Simulation summary

At the DFT (r2SCAN) level, Sr$_{6}$InSi$_{2}$ (Immm) shows a nearest-neighbour Si–Si distance of 2.43 Å, a nearest-neighbour bond length d(Sr–Si) of 3.18 Å and a nearest-neighbour bond length d(Sr–In) of 3.51 Å. According to DFT (r2SCAN), BaMo2TeO9 (P21) has an electron effective mass of 8.40 mₑ. According to DFT (r2SCAN), Y$_{3}$MgIr$_{2}$ (P4/mmm) has a bulk modulus B of 75 GPa. At the r2SCAN+rVV10 level, amorphous (Ta$_{2}$O$_{5}$)$_{0.639}$(TiO$_{2}$)$_{0.279}$(SiO$_{2}$)$_{0.082}$ (remark: a learned potential made the glass) shows a glass-limit thermal conductivity at 300 K from Cahill's formula of 0.80 W/(m K), a high-temperature amorphous limit of thermal conductivity (Cahill–Pohl) of 0.86 W/(m K), a longitudinal acoustic velocity of 4.24 km/s and a shear wave velocity of 2.32 km/s. At the DFT (r2SCAN) level, BaLa$_{2}$Pt$_{9}$ (R$\bar{3}$m) shows a formation energy of -0.9 eV/atom. At the r2SCAN+rVV10 level, CdZn3Sb2Te3 (P2221) shows a V/N of 31 Å³ per atom. According to DFT (r2SCAN), stannite Cu$_{2}$CdSnS$_{4}$ (I$\bar{4}$2m) has a r2SCAN band gap without spin-orbit coupling of 0.29 eV. Experimentally, it has a band gap of 1.38 eV (tetragonal). According to r2SCAN+SOC, a (11$\bar{2}$0) slab of AuCu$_{2}$InSn$_{4}$ (P$\bar{3}$m1) (thickness t = 10.8 Å) (remark: doubtful: it includes the strain energy of another functional's geometry) has a surface formation energy of 0.6 J/m². At the r2SCAN+rVV10 level, CuSn$_{2}$As$_{3}$ (Cc) (600 K) shows a Λ$_{median}$ of heat-carrying phonons of 80 nm, a median v$_{g}$ (heat carriers) of 2.1 km/s and a median phonon lifetime (heat-carrying modes) of 36 ps. At the r2SCAN + spin-orbit coupling level, FeOCl-type TiNBr shows a spin splitting of the valence band of 0.00 meV, a valence-band spin-splitting constant of 0.00 eV Å, a spin splitting Δ$_{CB}$ of 0.00 meV and a conduction-band spin-splitting constant α of 0.00 eV Å. At the r2SCAN+rVV10 level, the (131) surface of Ag2GeTe3 (Cc) (remark: may be polar) shows a surface formation energy of 0.5 J/m². According to DFT (r2SCAN), MgGa2Sn2 (P4/mbm) has a density of states at the Fermi level with spin-orbit coupling of 0.39 per eV per atom. According to MACE-MPA-0 (machine-learned potential), Ag2AlGaO4 (P-3m1) (1 + 1 superlattice) has a bulk modulus B of 148 GPa. At the r2SCAN+rVV10 level, RbCdPuS$_{3}$ (P2$_{1}$/m) shows an average net Bader charge per Rb atom of 0.83 e, an average net Bader charge per Cd atom of 0.80 e, an average net Bader charge per Pu atom of 1.81 e and an average net Bader charge per S atom of -1.15 e. According to DFT (r2SCAN), Ti$_{5}$Ni$_{3}$ (P4/mmm) has a V/N of 14 Å³ per atom. According to DFT-PBEsol, LiGeBiSe3 (P3m1) (P3m1 order with 50% unlike pairs) has a formation energy of -0.6 eV/atom. At the r2SCAN+rVV10 level, RaCaMgP2 (Cmc21) shows a VB1–VB2 splitting of 0.23 eV. At the DFT (r2SCAN) level, SrMgAsF (P4/nmm) (at 300 K) shows a median heat-carrier speed in the least thermally conductive direction of 2.1 km/s and a κ-weighted median phonon lifetime for transport along the least conductive direction of 30 ps. According to DFT (r2SCAN), CaNi$_{5}$Ga$_{7}$ (Imm2) has a dip position in the reflection spectrum of 440 nm and a reflectivity at the dip wavelength of 47 %. According to r2SCAN+rVV10, C$_{16}$H$_{19}$BrO$_{2}$S (P$\bar{1}$) has an E$_{hull}$ of 163 meV atom⁻¹, a cohesive energy of the solid of 4.71 eV/atom and a mass density of 1.61 g/cm^3. According to r2SCAN + spin-orbit coupling, Ca$_{4}$BiNTe (Cmcm) (remark: The undoped crystal's own electrons and holes change the coefficient by 10 μV/K or more up to 10¹⁸ per cm³ at 900 K, and the second set's often at heavier doping and lower temperature too. Those values hang on the gap, and on giving electrons and holes the same relaxation time. r2SCAN usually makes a gap too narrow. HSE06 gives these bands a gap of 0.87 eV) has an intrinsic Seebeck coefficient along the a axis at 300 K of -400 μV K⁻¹, an intrinsic Seebeck coefficient along the a axis at 600 K of -208 μV K⁻¹, an intrinsic Seebeck coefficient along the a axis at 900 K of -139 μV K⁻¹, an intrinsic S$_{bb}$(300 K) of 757 μV K⁻¹, an intrinsic S$_{bb}$(600 K) of 390 μV K⁻¹ and an intrinsic S$_{bb}$(900 K) of 270 μV K⁻¹. According to r2SCAN with HSE06 band edges, V$_\text{Zr}$ in Pb$_{3}$ZrTi$_{2}$O$_{9}$ (Cm) has a N$_{unpaired}$ (q = +1) of 1, a N$_{unpaired}$ (q = 0) of 2 and a N$_{unpaired}$ (q = -4) of 0.00. At the HSE06 + spin-orbit coupling level, holes in RbLi2(BH4)3 (P6222) shows an absolute Seebeck coefficient S(T = 300 K) at doping level N = 1e+18 cm⁻³ of 579 μV K⁻¹, an absolute Seebeck coefficient S(T = 300 K) at doping level N = 1e+19 cm⁻³ of 382 μV K⁻¹, an absolute Seebeck coefficient S(T = 300 K) at doping level N = 1e+20 cm⁻³ of 191 μV K⁻¹ and an absolute Seebeck coefficient S(T = 300 K) at doping level N = 1e+21 cm⁻³ of 60 μV K⁻¹. At the DFT (r2SCAN) level, RbPm(SeO4)2 (P-3) shows a m$_{e}$* in the ab plane of 0.60 mₑ and an electron effective mass m$_{e}$* along the c direction of 0.66 mₑ.